r2SCAN run on CsYZnSe3 in Cmcm finished: mass density = 4.75 g/cm^3, decomposition energy ΔEd (compound minus competing phases) = -32 meV per atom, cohesive energy Ec = 3.98 eV atom⁻¹ [observed: density 4.864 g/cm³ (orthorhombic, single crystal, 153 K, X-ray density)]
r2SCAN+rVV10 run on PbBiF5 in P4/nmm finished: mass density = 8.42 g/cm^3, decomposition energy ΔEd (compound minus competing phases) = 62 meV per atom, cohesive energy Ec = 4.03 eV atom⁻¹
r2SCAN run on Cu16Si11O24 in P-4 finished: mass density = 4.03 g/cm^3, decomposition energy ΔEd (compound minus competing phases) = 91 meV per atom, cohesive energy Ec = 5.49 eV atom⁻¹, density of states at the Fermi level = 0.11 per eV per atom
r2SCAN+rVV10 run on Mg(ClO4)2 in I-4m2 finished: mass density = 2.95 g/cm^3, decomposition energy ΔEd (compound minus competing phases) = 143 meV per atom, cohesive energy Ec = 2.99 eV atom⁻¹ [observed: Mg(ClO4)2 (P21/c): density 2.6 g/cm³ (anhydrous)]
r2SCAN run on Fe5O8 in R-3m finished: mass density = 4.85 g/cm^3, decomposition energy ΔEd (compound minus competing phases) = 76 meV per atom, cohesive energy Ec = 5.09 eV atom⁻¹, density of states at the Fermi level = 0.08 per eV per atom
r2SCAN+D4 run on NH4PCl4 in P-1 finished: mass density = 1.88 g/cm^3
r2SCAN run on K2CdSiO4 in Pc finished: mass density = 3.72 g/cm^3, cohesive energy Ec = 4.56 eV atom⁻¹
r2SCAN+rVV10 run on Tl2TiBr6 in I4/m finished: mass density = 5.81 g/cm^3, decomposition energy ΔEd (compound minus competing phases) = -47 meV per atom, cohesive energy Ec = 3.27 eV atom⁻¹
r2SCAN run on NbFeSi in Pnma, spin-unpolarized finished: mass density = 7.35 g/cm^3, cohesive energy Ec = 5.74 eV atom⁻¹, density of states at the Fermi level = 0.759 per eV per atom
r2SCAN+rVV10 run on RbK3Cl4 in Pm-3m finished: mass density = 2.26 g/cm^3, decomposition energy ΔEd (compound minus competing phases) = 10 meV per atom, cohesive energy Ec = 3.38 eV atom⁻¹ [observed: K0.75Rb0.25Cl (alloy, rock salt, Fm-3m): density 2.218 g/cm³ (300 K, X-ray density)]
r2SCAN run on FeCo2Ni2Al3 in Pn-3m finished: mass density = 6.58 g/cm^3, decomposition energy ΔEd (compound minus competing phases) = 38 meV per atom, cohesive energy Ec = 4.77 eV atom⁻¹, density of states at the Fermi level = 0.21 per eV per atom
r2SCAN+rVV10 run on Cd2SnGeAs4 in I-4 finished: mass density = 5.62 g/cm^3, decomposition energy ΔEd (compound minus competing phases) = 3 meV per atom, cohesive energy Ec = 2.96 eV atom⁻¹
PBE run on LiNiAlSi in F-43m finished: mass density = 4.15 g/cm^3, cohesive energy Ec = 3.97 eV atom⁻¹, density of states at the Fermi level = 0.22 per eV per atom
r2SCAN+rVV10 run on V3Rh in R-3m finished: mass density = 7.83 g/cm^3, cohesive energy Ec = 5.22 eV atom⁻¹, density of states at the Fermi level = 1.121 per eV per atom
r2SCAN+rVV10 run on K2ThI6 in P-31m finished: mass density = 4.10 g/cm^3, decomposition energy ΔEd (compound minus competing phases) = 37 meV per atom, cohesive energy Ec = 3.38 eV atom⁻¹
r2SCAN run on Lu6Be5F28 in I-4m2 finished: mass density = 4.85 g/cm^3, decomposition energy ΔEd (compound minus competing phases) = 63 meV per atom, cohesive energy Ec = 5.77 eV atom⁻¹
PBE run on Li2FeSbO6 in R3 finished: mass density = 4.90 g/cm^3, decomposition energy ΔEd (compound minus competing phases) = 103 meV per atom, cohesive energy Ec = 4.38 eV atom⁻¹
r2SCAN+rVV10 run on CsCuZrSe3 in Cmcm finished: mass density = 5.51 g/cm^3, decomposition energy ΔEd (compound minus competing phases) = -89 meV per atom, cohesive energy Ec = 4.52 eV atom⁻¹
r2SCAN run on La2ZnIrO6 in P2_1/c finished: mass density = 8.32 g/cm^3, cohesive energy Ec = 5.83 eV atom⁻¹
r2SCAN run on Ba3TaO4(AsO4) in R3m finished: mass density = 6.10 g/cm^3, decomposition energy ΔEd (compound minus competing phases) = 37 meV per atom, cohesive energy Ec = 5.92 eV atom⁻¹
r2SCAN+U+rVV10 run on NiMnCl4 in P2_12_12 finished: mass density = 3.46 g/cm^3, decomposition energy ΔEd (compound minus competing phases) = 42 meV per atom
r2SCAN run on Cs2LiScF6 in Fm-3m finished: mass density = 4.44 g/cm^3, cohesive energy Ec = 4.78 eV atom⁻¹
r2SCAN run on Mn2CoGa in R-3m finished: mass density = 7.62 g/cm^3, cohesive energy Ec = 3.66 eV atom⁻¹, density of states at the Fermi level = 0.52 per eV per atom
r2SCAN run on Sr2CoO3Cl in Pmmn finished: mass density = 4.84 g/cm^3, cohesive energy Ec = 5.01 eV atom⁻¹
r2SCAN run on IrInSn in F-43m finished: mass density = 11.07 g/cm^3, decomposition energy ΔEd (compound minus competing phases) = -2 meV per atom, cohesive energy Ec = 4.55 eV atom⁻¹, density of states at the Fermi level = 0.50 per eV per atom
r2SCAN+rVV10 run on Sc2SnF8 in P4/nmm finished: mass density = 3.16 g/cm^3, cohesive energy Ec = 5.47 eV atom⁻¹
r2SCAN run on Rb2Ag2F13 in C2 finished: mass density = 3.77 g/cm^3, cohesive energy Ec = 2.48 eV atom⁻¹
PBE run on EuNiPt in P6_3/mmc finished: mass density = 10.84 g/cm^3, decomposition energy ΔEd (compound minus competing phases) = 57 meV per atom, cohesive energy Ec = 4.67 eV atom⁻¹, density of states at the Fermi level = 1.87 per eV per atom
r2SCAN+rVV10 run on La2IrI in R-3m finished: mass density = 7.86 g/cm^3, decomposition energy ΔEd (compound minus competing phases) = -92 meV per atom, cohesive energy Ec = 5.61 eV atom⁻¹, density of states at the Fermi level = 0.33 per eV per atom
r2SCAN run on Nb4C3S in P3m1 finished: mass density = 7.37 g/cm^3, cohesive energy Ec = 7.22 eV atom⁻¹, density of states at the Fermi level = 0.379 per eV per atom
r2SCAN run on Bi2TeS2 in P3m1 finished: mass density = 6.68 g/cm^3, decomposition energy ΔEd (compound minus competing phases) = 21 meV per atom, cohesive energy Ec = 2.91 eV atom⁻¹
PBE run on HoTa4C5 in R-3m finished: mass density = 13.24 g/cm^3, decomposition energy ΔEd (compound minus competing phases) = -20 meV per atom, density of states at the Fermi level = 0.28 per eV per atom